Calculated properties

Task: estimate the HSE06 result for the (001) surface of MnSi2 [I4/mmm] (11.0 Å film).
Answer: net magnetic moment μ 0.7 μB per atom

Q: What does r²SCAN+U give for cubic La2O3 [Ia-3, cubic]?
A: The net magnetic moment μ is 0.0 μB per atom.

Q: What does LDA give for SrCo3 [R-3m, rhombohedral] (at the lattice parameters of SrCu3)?
A: The net magnetic moment μ is 1.0 μB per atom.

Q: What does r²SCAN+U+rVV10 give for Rb2MnSnBr6 [Fm-3m]?
A: The net magnetic moment μ is 0.0 μB per atom.